intermetallic Y4RhAg3 (P4/mmm) was studied in r2SCAN, where its states at the Fermi level per eV per atom of its element (Y 4d) equals 0.78, its states at the Fermi level per eV per atom of its element (Rh 4d) equals 0.46 and its states at the Fermi level per eV per atom of its element (Ag 4d) equals 0.066.

Within r2SCAN, intermetallic Ba3PdGa2 (C2/c) is found to have a states at the Fermi level per eV per atom of its element (Ba 5d) of 0.49, a states at the Fermi level per eV per atom of its element (Pd 4d) of 0.14, a states at the Fermi level per eV per atom of its element (Ga 4s) of 0.014 and a states at the Fermi level per eV per atom of its element (Ga 4p) of 0.45.

Within r2SCAN, intermetallic Mn4Pd5Pt (C2/m) is found to have a states at the Fermi level per eV per atom of its element (Mn 3d) of 0.17, a states at the Fermi level per eV per atom of its element (Pd 4d) of 0.21 and a states at the Fermi level per eV per atom of its element (Pt 5d) of 0.24.

Within r²SCAN+U, the barium neptunium fluoride BaNp6F25 (R-3m) is found to have a states at the Fermi level per eV per atom of its element (Ba 5d) of 0.001, a states at the Fermi level per eV per atom of its element (Np 6d) of 0.016, a states at the Fermi level per eV per atom of its element (Np 5f) of 1.70 and a states at the Fermi level per eV per atom of its element (F 2p) of 0.017.

Within r²SCAN+U, the copper chromium oxide Cu3Cr4O12 (Im-3) is found to have a states at the Fermi level per eV per atom of its element (Cu 3d) of 0.018, a states at the Fermi level per eV per atom of its element (Cr 3d) of 0.46 and a states at the Fermi level per eV per atom of its element (O 2p) of 0.18.

Within r²SCAN+rVV10, ordered YTe0.25Se0.75 (Pm-3m) is found to have a states at the Fermi level per eV per atom of its element (Y 4d) of 0.86, a states at the Fermi level per eV per atom of its element (Te 5s) of 0.010, a states at the Fermi level per eV per atom of its element (Te 5p) of 0.085 and a states at the Fermi level per eV per atom of its element (Se 4p) of 0.085.

La3Al3Ge2 (Cmcm) was studied in r2SCAN, where its states at the Fermi level per eV per atom of its element (La 5d) equals 0.91, its states at the Fermi level per eV per atom of its element (La 4f) equals 0.089, its states at the Fermi level per eV per atom of its element (Al 3p) equals 0.28, its states at the Fermi level per eV per atom of its element (Ge 4s) equals 0.032 and its states at the Fermi level per eV per atom of its element (Ge 4p) equals 0.16.

Sc2B3C (Pmm2) was studied in r2SCAN, where its states at the Fermi level per eV per atom of its element (Sc 3d) equals 0.47, its states at the Fermi level per eV per atom of its element (B 2p) equals 0.078 and its states at the Fermi level per eV per atom of its element (C 2p) equals 0.058.